DFT results

Within PBEsol, LaRuOsSi2 (space group I-4m2) is found to have a net moment per formula unit of 0.00 μB.

KMn$_2$As$_2$O$_8$ (space group No. 148) was studied in PBE+U (remark: another spin order may be lower), where its net moment per formula unit equals 9.00 μB.

Within r2SCAN, La2Co3Zn14 (space group R-3m) is found to have a net moment per formula unit of 0.00 μB.

Within r²SCAN+rVV10, ScCr2Ga (space group I4/mmm) is found to have a net moment per formula unit of 0.00 μB.

Within r²SCAN+U, LiMn$_3$O$_2$F$_3$ (space group No. 5) is found to have a net moment per formula unit of 0.00 μB.

Within r2SCAN, RaNbF$_6$ (space group No. 12) is found to have a net moment per formula unit of 1.00 μB.

Within HSEsol, Tl$_4$Ge$_3$Br$_{12}$ (space group No. 139) is found to have a net moment per formula unit of 0.00 μB.

Within r2SCAN, LiIr$_2$B (space group No. 123) is found to have a net moment per formula unit of 0.00 μB.

EuAg3Ga (space group I4mm) was studied in PBEsol+SOC (remark: another spin order may be lower), where its net moment per formula unit equals 7.04 μB.

Within rev-vdW-DF2, PuGa$_2$ (space group No. 191) is found to have a net moment per formula unit of 5.54 μB.

TlZn$_2$PuCl$_8$ (space group No. 148) was studied in r²SCAN+U, where its net moment per formula unit equals 5.00 μB.

Cu$_2$TaNbSe$_4$ (space group No. 156) was studied in r²SCAN+rVV10, where its net moment per formula unit equals 0.00 μB.

Within r²SCAN+U, Mn$_2$InGaO$_6$ (space group No. 146) is found to have a net moment per formula unit of 8.0 μB.

Within r²SCAN+U, Sc$_2$TiO$_5$ (space group No. 63) is found to have a net moment per formula unit of 0.00 μB.

Within AM05, VRuTaO$_6$ (space group No. 102) is found to have a net moment per formula unit of 0.00 μB.

VWSSe$_3$ (space group No. 156) was studied in LDA, where its net moment per formula unit equals 0.00 μB.

NdLaCo$_{10}$ (space group No. 47) was studied in PBE (remark: another spin order may be lower), where its net moment per formula unit equals 16.85 μB.

Within r2SCAN, CrMnAs (space group F-43m) is found to have a net moment per formula unit of 0.08 μB.

Ni$_2$Rh (space group No. 71) was studied in r2SCAN, where its net moment per formula unit equals 2.6 μB.

Within HSEsol, K2PdBr4 (space group P4/mmm) is found to have a net moment per formula unit of 0.00 μB.

Within LDA, PdNO$_2$F$_6$ (space group No. 65) (remark: another spin order may be lower) is found to have a net moment per formula unit of 0.56 μB.

Within r2SCAN, NbTeS$_4$ (space group No. 14) is found to have a net moment per formula unit of 0.00 μB.

Within r2SCAN, Ba$_4$Pd$_5$Zn$_3$ (space group No. 38) is found to have a net moment per formula unit of 0.00 μB.

barium cadmium tantalate (Ba$_3$CdTa$_2$O$_9$) (space group No. 164) was studied in r²SCANh, where its net moment per formula unit equals 0.00 μB.